1. P4Se5S (Cm): vdW-DF3-opt2 net magnetic moment per formula unit 0.00 μB
2. Cu2GaAlO4 (P2/m): r2SCAN magnetic moment 0.00 μB per formula unit